Q: What does DFT-PBEsol give for ScYAsSb (R3m)?
A: The volume is 24 Å³ per atom.